Task: estimate the r2SCAN+rVV10 result for Al5NbNi2 (space group I4/mmm).
Answer: unit cell volume 219.5 Å³ and number of formula units Z 2

Q: What does MACE-MPA-0 (machine-learned potential) give for NaCd2GaO4 (space group I-42m)?
A: The unit cell volume (Z = 2) is 244.4 Å³ and the volume per atom is 15.27 Å³.

Task: estimate the PET-OMat-S (machine-learned potential) result for Co4GeIr4Si3 (space group Pm).
Answer: unit cell volume 151.1 Å³ and number of formula units Z 1

Task: estimate the PBE result for tetragonal Na3S4Sb (space group P-421c).
Answer: unit cell volume 385.9 Å³ and number of atoms in the cell 16

Task: estimate the r2SCAN result for SmPt2Cu3 (space group P6/mmm).
Answer: unit cell volume 97.32 Å³ and number of formula units Z 1

Task: estimate the r2SCAN result for rock-salt NbC (space group Fm-3m).
Answer: unit cell volume (Z = 4) 90.08 Å³ and volume per atom 11.26 Å³

Task: estimate the r2SCAN result for AuCd2 (space group Fm-3m).
Answer: unit cell volume 275.2 Å³, number of atoms in the cell 12 and volume per atom 22.93 Å³

Q: What does PET-MAD-S 1.6 (machine-learned potential) give for GeMgN4Sn2 (space group I-4)?
A: The unit cell volume (16 atoms) is 227.3 Å³.